Computed values

theta-Al₂O₃ [C2/m], Alᵢ center
functional: r2SCAN with HSE06 band edges
remark: further charges may be stable
luminescence band width at 300 K for capture of a hole by the defect with charge +1: 0.98 eV

LiGeBO₄ [I4̄], Mn_Li center
functional: r2SCAN with HSE06 band edges
remark: further charges may be stable
photoluminescence linewidth at 300 K for recombination of a conduction-band electron with the defect in charge state +2: 0.81 eV

Zn₂CdS₃ [Cc], S_Cd center
functional: r2SCAN with HSE06 band edges
luminescence band width at 300 K for capture of a hole by the defect with charge -1: 0.51 eV

NaBS2 [R-3c], Cl on S's site, site 18e at 0.24 0 0.25
functional: r2SCAN with HSE06 band edges
remark: further charges may be stable
luminescence band width at 300 K for capture of a hole by the defect with charge 0: 0.57 eV

Mg₂NF [I4₁/amd], V_N center
functional: r2SCAN with HSE06 band edges
remark: further charges may be stable
photoluminescence linewidth at 300 K for recombination of a conduction-band electron with the defect in charge state +2: 0.58 eV

Ca2V2O7 [C2/m], Li on Ca's site
functional: r2SCAN with HSE06 band edges
photoluminescence linewidth at 300 K for recombination of a conduction-band electron with the defect in charge state 0: 0.70 eV

TaGaSrO₅ [C2/c], Ti_Ta center
functional: r2SCAN with HSE06 band edges
photoluminescence linewidth at 300 K for recombination of a conduction-band electron with the defect in charge state 0: 0.70 eV

Si₂Se₃S [Cm], V_Se center, 2a (0.12, 0, 0.35)
functional: r2SCAN+rVV10 with HSE06 band edges
luminescence band width at 300 K for capture of a hole by the defect with charge -1: 0.39 eV

cristobalite-like GeSe2 [I-42d], Se vacancy
functional: r2SCAN+rVV10 with HSE06 band edges
luminescence band width at 300 K for capture of a hole by the defect with charge -1: 0.32 eV

Lu₂O₃ [Ia3̄], V_O center
functional: HSE06
luminescence band width at 300 K for capture of a hole by the defect with charge +1: 0.60 eV

K₈At₅Br₃ [R3̄m], Se_Br center
functional: r2SCAN+rVV10 with HSE06 band edges
remark: further charges may be stable
photoluminescence linewidth at 300 K for recombination of a conduction-band electron with the defect in charge state 0: 0.37 eV

CaBa₂F₆ [Immm], K_Ba center
functional: r2SCAN with HSE06 band edges
remark: further charges may be stable
photoluminescence linewidth at 300 K for recombination of a conduction-band electron with the defect in charge state 0: 1.03 eV

Co₂CaO₄ [Pnma], La_Ca center
functional: r2SCAN with HSE06 band edges
remark: further charges may be stable
luminescence band width at 300 K for capture of a hole by the defect with charge 0: 0.35 eV

TaLi₇O₆ [R3], V_Li center, on the 9b lattice site at 0.02, 0.73, 0.56
functional: r2SCAN with HSE06 band edges
remark: further charges may be stable
photoluminescence linewidth at 300 K for recombination of a conduction-band electron with the defect in charge state 0: 0.77 eV

AlGeP [P3m1], O_P center, 1c position, (x, y, z) = (2/3, 1/3, 0.41)
functional: r2SCAN with HSE06 band edges
photoluminescence linewidth at 300 K for recombination of a conduction-band electron with the defect in charge state 0: 0.33 eV

double perovskite MoMgSr₂O₆ [I4/m], Hᵢ center
functional: r2SCAN with HSE06 band edges
remark: further charges may be stable
luminescence band width at 300 K for capture of a hole by the defect with charge 0: 0.65 eV

YAl3N4 [Cm], Al on Y's site
functional: r2SCAN with HSE06 band edges
remark: Its formation energy is below zero at every Fermi level, so either the crystal takes up this defect in bulk, or a competing phase that would limit it isn't listed
photoluminescence linewidth at 300 K for recombination of a conduction-band electron with the defect in charge state +1: 0.58 eV

BiScO3 [R3c], Cl on O's site
functional: r2SCAN with HSE06 band edges
remark: further charges may be stable
luminescence band width at 300 K for capture of a hole by the defect with charge -1: 0.53 eV

low quartz (SiO₂), As_Si center
functional: DD-RSH-CAM
luminescence band width at 300 K for capture of a hole by the defect with charge 0: 1.19 eV

SnBa₅Te₆ [C2/m], V_Te center, 4i site at (0.26, 0, 0.74)
functional: r2SCAN+rVV10 with HSE06 band edges
remark: further charges may be stable
luminescence band width at 300 K for capture of a hole by the defect with charge +1: 0.37 eV

CaTa2O(P4O13)(P2O7) [C2/m], Ca on Ta's site, site 4g at 0 0.24 0
functional: r2SCAN with HSE06 band edges
remark: further charges may be stable
luminescence band width at 300 K for capture of a hole by the defect with charge -3: 0.52 eV

LiTiF5 [C2/c], interstitial Li
functional: r2SCAN with HSE06 band edges
remark: further charges may be stable; Its formation energy is below zero at every Fermi level, so either the crystal takes up this defect in bulk, or a competing phase that would limit it isn't listed
luminescence band width at 300 K for capture of a hole by the defect with charge 0: 0.82 eV

Mg₂TeSe [I4̄2d], Te_Se center
functional: r2SCAN+rVV10 with HSE06 band edges
photoluminescence linewidth at 300 K for recombination of a conduction-band electron with the defect in charge state +1: 0.35 eV

Sn₉TiO₂₀ [C2/m], Hᵢ center
functional: r2SCAN with HSE06 band edges
remark: further charges may be stable
luminescence band width at 300 K for capture of a hole by the defect with charge 0: 0.60 eV